* monoclinic CuAl(001)/tetragonal AgGaS₂(101) interface: r2SCAN+rVV10 with HSE06 band edges (remark: this method failed a lab check: a barrier's change between two metals on one substrate) electron barrier 0.803 eV, hole barrier 1.47 eV
* trigonal Au₆TlCs₃S₅ (P31m, no. 157): r2SCAN+rVV10 volume 31 Å³ per atom
* orthorhombic Sr₃Na₄P₄ (Immm, no. 71): r2SCAN electron effective mass 0.61 electron masses
* tetragonal europium(II) molybdate (I4₁/a, no. 88): r2SCANh magnetic moment 1.2 μB per atom